Task: estimate the r²SCAN+U result for orthorhombic LiMn2O4 (Imma, No. 74).
Answer: unit cell volume 282.0 Å³ and number of atoms in the cell 28

Q: What does PET-OMAD-S (machine-learned potential) give for monoclinic Ni3In2Sb2 (C2/m, No. 12)?
A: The unit cell volume is 246.1 Å³, the number of formula units Z is 2 and the volume per atom is 17.58 Å³.